DFT results

Q: What does SCAN+rVV10 give for 9R-BaGeO3 in R-3m?
A: The cell volume V (hexagonal axes) is 582.0 Å³ and the number of atoms in the cell is 45.